Q: What does PBEsol+D3(BJ) give for HLi (space group #194)?
A: The unit-cell volume (Z = 2) is 34.12 Å³.

Q: What does GGA-PBEsol give for LiNbOsSn (space group #216)?
A: The unit-cell volume is 249.1 Å³, the number of atoms in the cell is 16 and the volume per atom is 15.57 Å³.